Calculated properties

Sr2CuO2Br2 (I4/mmm) / PET-OMat-S (machine-learned potential) / cell volume (Z = 2) 299.6 Å³ / volume per atom 21.40 Å³
Hf4Ir3RhAs4 (P-43m, no. 215) / r2SCAN meta-GGA / volume of the unit cell 224.4 Å³ / number of atoms in the cell 12
SrB6 (Pm-3m) / revPBE / unit cell volume (7 atoms) 75.18 Å³
PbLaMgTaO6 (R3, no. 146) / r2SCAN meta-GGA / volume of the unit cell (hexagonal axes, 30 atoms) 386.7 Å³
C15 HfZn2 (Fd-3m, no. 227) / r2SCAN meta-GGA / conventional cell volume 386.2 Å³ / number of formula units Z 8
Li2BaCu (P-6m2, no. 187) / r2SCAN meta-GGA / conventional cell volume 358.7 Å³ / number of formula units Z 3
In2Ga2BSb5 (R3m, no. 160) / PET-OMAD-S (machine-learned potential) / volume of the unit cell (hexagonal axes) 857.2 Å³ / number of formula units Z 3 / volume per atom 28.57 Å³
NaNpO4 (Cmmm, no. 65) / r2SCAN+U / unit cell volume (Z = 2) 170.8 Å³ / volume per atom 14.23 Å³
NaAcSbH (P-6m2, no. 187) / DFT (PBEsol) / cell volume 91.36 Å³ / number of atoms in the cell 4 / volume per atom 22.84 Å³
Ir5Ru (P4/mmm, no. 123) / r2SCAN meta-GGA / volume of the conventional unit cell 84.53 Å³ / number of formula units Z 1
europium(III) oxybromide (EuOBr) (P4/nmm, no. 129) / MACE-MPA-0 (machine-learned potential) / cell volume (Z = 2) 139.2 Å³
Sc3CoNi2 (P4/mmm) / r2SCAN meta-GGA (remark: doubtful) / conventional cell volume (6 atoms) 93.72 Å³ / volume per atom 15.62 Å³